Computed values

According to r2SCAN, Na3POS3 (Cmc2_1) (temperature: 300 K) has a cubic forces at classical thermal displacements percent of harmonic of 19.

According to r2SCAN+U, VCoO4 (Cmcm) (temperature: 300 K) has a cubic forces at classical thermal displacements percent of harmonic of 13, a four phonon percent of heat carrying phonons scattering of 2 and a tunnelling percent of conductivity of 1.

At the r2SCAN level, CuMg2Ba2P3 (P6_3/mmc) (temperature: 600 K) shows a cubic forces at classical thermal displacements percent of harmonic of 27, a four phonon percent of heat carrying phonons scattering of 14 and a tunnelling percent of conductivity of 10.

According to r2SCAN, L12-ordered AgCu3 (temperature: 300 K) has a cubic forces at classical thermal displacements percent of harmonic of 19, a four phonon percent of heat carrying phonons scattering of 13 and a tunnelling percent of conductivity of 6.

At the r2SCAN level, Mo2Cu3O9 (P-1) (temperature: 300 K) shows a cubic forces at classical thermal displacements percent of harmonic of 16.

At the r2SCAN level, PtCa6O8 (Fm-3m) (temperature: 600 K) shows a cubic forces at classical thermal displacements percent of harmonic of 25, a four phonon percent of heat carrying phonons scattering of 8 and a tunnelling percent of conductivity of 10.

At the r2SCAN level, Hf2Gd2O7 (C2/m) (temperature: 300 K) shows a cubic forces at classical thermal displacements percent of harmonic of 15, a four phonon percent of heat carrying phonons scattering of 10 and a tunnelling percent of conductivity of 5.

According to r2SCAN+rVV10, AcHICl (R3m) (at 300 K) has a cubic forces at classical thermal displacements percent of harmonic of 20, a four phonon percent of heat carrying phonons scattering of 9 and a tunnelling percent of conductivity of 1.